crystal & space group & system & method & result & expt. \\
\hline
orthorhombic WRh$_{2}$Co & Ama2 & (100) facet, 8.5 Å film & PBEsol+DMFT & Sommerfeld constant 19.056 mJ/(mol K²) & - \\
orthorhombic NiIrO$_{4}$ & Cmmm & - & r²SCAN+U & hull distance 0.0 meV/atom; DOS at the Fermi level 0.25 per eV per atom; bare linear specific-heat coefficient γ$_{b}$ 3.54 mJ/(mol K²); mass per unit volume 8.41 g/cc; heat of formation with spin-orbit effects included -1.025 eV per atom & - \\
monoclinic Sr$_{7}$Ru$_{4}$O$_{19}$ & C2/m & - & r²SCAN & C$_{V}$ at 50 K 132 J/(mol K); C$_{V}$ at 100 K 300 J/(mol K); C$_{V}$ at 200 K 504 J/(mol K); C$_{V}$ at 298 K 606 J/(mol K); C$_{V}$ at 600 K 705 J/(mol K); C$_{V}$ at 1000 K 732 J/(mol K) & - \\
orthorhombic Y$_{2}$Au$_{3}$Al & Fmmm & - & r²SCAN & hull distance 56 meV/atom; cohesive energy (E$_{coh}$) 4.53 eV per atom; DOS at the Fermi level 0.62 per eV per atom; bare linear specific-heat coefficient γ$_{b}$ 8.76 mJ/(mol K²); mass per unit volume 10.38 g/cc; heat of formation with spin-orbit effects included -0.882 eV per atom & - \\
Pd3PtAl8 & Pm-3m & - & PET-OMAD-S (machine-learned potential) & α$_{V}$/3 (300 K) 7.007 10⁻⁶/K; thermodynamic Grüneisen parameter γ$_{th}$ at 300 K 1.181; C$_{p}$(300 K) 274.6 J/(mol K); standard entropy at 298.15 K 336.7 J/(mol K) & - \\
orthorhombic Ti$_{4}$VIr$_{5}$ & Pmmm & - & r²SCAN & hull distance 46 meV/atom; cohesive energy (E$_{coh}$) 6.76 eV per atom; DOS at the Fermi level 0.56 per eV per atom; bare linear specific-heat coefficient γ$_{b}$ 13.1 mJ/(mol K²); mass per unit volume 13.68 g/cc; heat of formation with spin-orbit effects included -0.856 eV per atom & - \\
cubic Sr$_{2}$FeAlO$_{6}$ & Fm-3m & - & r²SCAN+U & hull distance 59 meV/atom; DOS at the Fermi level 0.07 per eV per atom; bare linear specific-heat coefficient γ$_{b}$ 1.5 mJ/(mol K²); mass per unit volume 5.44 g/cc & - \\
TiNb3C2As2 & P3m1 & - & r²SCAN & cohesive energy (E$_{coh}$) 6.46 eV per atom; DOS at the Fermi level 0.26 per eV per atom; bare linear specific-heat coefficient γ$_{b}$ 4.88 mJ/(mol K²); mass per unit volume 7.38 g/cc & - \\
Ru2Rh5Pt5 & C2/m & - & r²SCAN & hull distance 30 meV/atom; cohesive energy (E$_{coh}$) 5.69 eV per atom; DOS at the Fermi level 1.19 per eV per atom; bare linear specific-heat coefficient γ$_{b}$ 33.7 mJ/(mol K²); mass per unit volume 16.29 g/cc; heat of formation with spin-orbit effects included -0.010 eV per atom & - \\
hexagonal Ti$_{3}$Ir$_{2}$CoAl$_{3}$ & P-62m & - & PBEsol+DMFT & Sommerfeld constant 20.124 mJ/(mol K²) & - \\
hexagonal U$_{2}$Ni$_{12}$P$_{7}$ & P-6 & - & r²SCAN & hull distance 9 meV/atom; cohesive energy (E$_{coh}$) 5.02 eV per atom; DOS at the Fermi level 0.69 per eV per atom; bare linear specific-heat coefficient γ$_{b}$ 34.0 mJ/(mol K²); mass per unit volume 8.93 g/cc; heat of formation with spin-orbit effects included -0.711 eV per atom & - \\
cubic Ni$_{6}$Zn$_{2}$N & Fm-3m & (111) facet, 8.3 Å film & PBEsol+DMFT & Sommerfeld constant 19.080 mJ/(mol K²) & - \\
tetragonal Ba$_{2}$YFe$_{3}$O$_{8}$ & P4/mmm & - & r²SCAN+U & vibrational entropy at 50 K 18 J/(mol K); vibrational entropy at 100 K 76 J/(mol K); vibrational entropy at 200 K 204 J/(mol K); vibrational entropy at 298 K 309 J/(mol K); vibrational entropy at 600 K 528 J/(mol K); vibrational entropy at 1000 K 700 J/(mol K) & - \\
tetragonal HfMoSn$_{4}$ & I4/mcm & - & r²SCAN & hull distance 27 meV/atom; cohesive energy (E$_{coh}$) 4.28 eV per atom; DOS at the Fermi level 0.17 per eV per atom; bare linear specific-heat coefficient γ$_{b}$ 2.40 mJ/(mol K²); mass per unit volume 9.15 g/cc; heat of formation with spin-orbit effects included -0.104 eV per atom & - \\
TaRu & P4/mmm & - & r²SCAN & hull distance 76 meV/atom; cohesive energy (E$_{coh}$) 7.48 eV per atom; DOS at the Fermi level 0.92 per eV per atom; bare linear specific-heat coefficient γ$_{b}$ 4.34 mJ/(mol K²); mass per unit volume 14.89 g/cc; heat of formation with spin-orbit effects included -0.363 eV per atom & density 14.83 g/cm³ (L1_0) \\
tetragonal CrB & I41/amd & at 15 GPa & PBEsol+DMFT & Sommerfeld constant 2.738 mJ/(mol K²) & - \\